Computed values

| Crystal | Symmetry | Functional | Result |
|---|---|---|---|
| Ni₄Rh₂Cu₃ | No. 12 | r²SCAN | unit cell volume 210.2 Å³; number of formula units Z 2 |
| Hf₂NbVO₈F₂ | No. 8 | r²SCAN | unit cell volume 455.6 Å³; number of atoms in the cell 28 |
| TlCu3O2 | P-3m1 | r2SCAN+rVV10 | unit cell volume 90.96 Å³; number of formula units Z 1 |
| hexagonal iron monogermanide | - | optB86b-vdW | unit cell volume (Z = 3) 84.60 Å³; volume per atom 14.10 Å³ |